First-principles data

Task: estimate the PBEsol result for hexagonal Cs<sub>2</sub>Sb<sub>3</sub>Tl (P6<sub>3</sub>/mmc).
Answer: total magnetic moment 0.00 μB per formula unit

Q: What does HSE06 give for tetragonal Ge<sub>2</sub>Mn<sub>2</sub>Tm (I4/mmm) (remark: other calculations of this phase find no net moment)?
A: The total magnetic moment per formula unit is 9.29 μB.